At the r²SCAN+rVV10 level, trigonal BaMg2P2 (0001) covered by face-centered cubic Pt (111) (remark: this method failed a lab check: work of separation) shows a work of separation of 2.30 J/m².

At the r²SCAN+rVV10 level, cubic ScNiSb (110) covered by rhombohedral RbYS2 (10-14) shows a work of separation of 0.72 J/m², a shortest distance across of 2.42 Å and an interface dipole of -1.30 eV.

According to r²SCAN+rVV10, orthorhombic Cd2GeAs4 (001) covered by cubic Sr3SnO (100) (remark: this method failed a lab check: work of separation) has a work of separation of 1.28 J/m².

According to r²SCAN+rVV10, cubic CdTe (110) covered by rhombohedral As (0001) (remark: this method failed a lab check: work of separation) has a work of separation of 0.23 J/m².

At the r²SCAN+rVV10 level, rhombohedral GeTe (11-20) covered by rhombohedral RbLuO2 (10-14) shows a work of separation of 0.62 J/m², a shortest distance across of 1.81 Å and an interface dipole of -2.30 eV.

At the r²SCAN+rVV10 level, P-3m1 La2O3(0001) on R-3m Bi2Te3(0001) shows a work of separation of 0.288 J/m², a shortest distance across of 3.24 Å and an interface dipole of -0.0169 eV.

At the r²SCAN+rVV10 level, Fm-3m CsF(100) on F-43m InAs(100) shows a work of separation of 0.52 J/m², a shortest distance across of 2.25 Å and an interface dipole of -2.06 eV.

At the r²SCAN+rVV10 level, cubic HfO2 (111) covered by hexagonal Cr2AlC (0001) (remark: this method failed a lab check: work of separation) shows a work of separation of 2.11 J/m².

At the r²SCAN+rVV10 level, cubic CdF2 (111) covered by cubic TmMg (111), lattice match 3 (remark: this method failed a lab check: work of separation) shows a work of separation of 3.61 J/m².

According to r²SCAN+rVV10, Rh (001) deposited on Pb-terminated PbTiO3 (100) (tetragonal perovskite type) (remark: this method failed a lab check: a work of adhesion's change between two substrates) has a work of separation of 1.36 J/m², a work of adhesion (at most twice the metal's surface energy) of 1.36 J/m² and a contact angle of 124 degrees.

At the r²SCAN+rVV10 level, monoclinic BaBiO3 (010) covered by orthorhombic YF3 (010) shows a work of separation of 1.06 J/m², a shortest distance across of 2.20 Å and an interface dipole of 1.14 eV.

According to r²SCAN+rVV10, monoclinic Cu6Sn5 (100) covered by cubic Laves phase MgCu2 (110) has a work of separation of 2.66 J/m², a shortest distance across of 2.46 Å and a contact potential of -0.52 eV.

At the r²SCAN+rVV10 level, Al(001) on AlF3(01−12) (rhombohedral trifluoride structure) (remark: this method failed a lab check: a work of adhesion's change between two substrates) shows a work of separation of 0.380 J/m², a work of adhesion (at most twice the metal's surface energy) of 0.380 J/m² and a contact angle of 133 degrees.

According to r²SCAN+rVV10, Fd-3m Pd13Te3(110) on Pm-3m ErMg(110) has a work of separation of 3.79 J/m², a shortest distance across of 2.56 Å and a contact potential of 1.15 eV.

According to r²SCAN+rVV10, tetragonal TiAl (101) covered by tetragonal Ti2N (110) has a work of separation of 3.23 J/m², a shortest distance across of 2.41 Å and a contact potential of -0.96 eV.

At the r²SCAN+rVV10 level, I4/mmm MoSi2(001) on P42/nmc HfO2(001) (remark: this method failed a lab check: work of separation) shows a work of separation of 1.71 J/m².

At the r²SCAN+rVV10 level, D8m W5Si3 (101) covered by cubic ScPd3 (111) shows a work of separation of 3.89 J/m², a shortest distance across of 2.41 Å and a contact potential of -0.21 eV.

At the r²SCAN+rVV10 level, P6/mmm LaZn5(0001) on Pnma GeSe(100) (remark: this method failed a lab check: work of separation) shows a work of separation of 1.08 J/m².

According to r²SCAN+rVV10, tetragonal CuInSe2 (110) covered by orthorhombic ScAlN2 (010) [wurtzite (10-10)], lattice match 2 has a work of separation of 1.30 J/m², a shortest distance across of 1.89 Å and an interface dipole of -1.89 eV.

At the r²SCAN+rVV10 level, fcc Cu (111) covered by hexagonal Pm (0001), lattice match 2 shows a work of separation of 2.90 J/m², a shortest distance across of 2.72 Å and a contact potential of -1.54 eV.

At the r²SCAN+rVV10 level, orthorhombic AgCu2PS4 (110) covered by tetragonal NbAs (101) (remark: this method failed a lab check: work of separation) shows a work of separation of 1.50 J/m².

According to r²SCAN+rVV10, cubic CsPbF3 (100) covered by cubic KCl (100) has a work of separation of 0.291 J/m², a shortest distance across of 2.65 Å and an interface dipole of 0.947 eV.

At the r²SCAN+rVV10 level, rhombohedral RbHoO2 (0001) covered by tetragonal NbO2 (100) shows a work of separation of 0.381 J/m², a shortest distance across of 2.99 Å and an interface dipole of 2.34 eV.

At the r²SCAN+rVV10 level, rhombohedral InSe (0001) covered by β-BaCu4S3 (010) shows a work of separation of 0.353 J/m², a shortest distance across of 3.44 Å and an interface dipole of -1.17 eV.

At the r²SCAN+rVV10 level, R-3m KErTe2(0001) on Fdd2 Sr3As4(010) shows a work of separation of 0.53 J/m², a shortest distance across of 3.15 Å and an interface dipole of -1.99 eV.

According to r²SCAN+rVV10, orthorhombic K2Se3 (010) covered by cubic MnSe (100) has a work of separation of 0.556 J/m², a shortest distance across of 2.78 Å and an interface dipole of 2.15 eV.

According to r²SCAN+rVV10, pyrochlore-type La2Zr2O7 (110) covered by tetragonal VNi3 (101) (remark: this method failed a lab check: work of separation) has a work of separation of 1.64 J/m².

According to r²SCAN+rVV10, P63/mmc Nb2AlC(0001) on Im-3m Fe(111) has a work of separation of 4.34 J/m², a shortest distance across of 2.34 Å and a contact potential of 1.04 eV.

According to r²SCAN+rVV10, orthorhombic ZnAs (100) covered by rhombohedral BaSnF6 (10-10) has a work of separation of 0.29 J/m², a shortest distance across of 2.35 Å and an interface dipole of -0.57 eV.

According to r²SCAN+rVV10, trigonal SrZn2P2 (0001) covered by cubic CaSe (100) has a work of separation of 0.566 J/m², a shortest distance across of 2.67 Å and an interface dipole of -0.927 eV.

At the r²SCAN+rVV10 level, rhombohedral MgTiO3 (10-14) covered by cubic ZnTe (110) shows a work of separation of 0.43 J/m², a shortest distance across of 1.99 Å and an interface dipole of 0.34 eV.

According to r²SCAN+rVV10, R-3c Ba3W2O9(11-20) on P42/mnm TiO2(100) has a work of separation of 0.67 J/m², a shortest distance across of 1.75 Å and an interface dipole of -2.29 eV.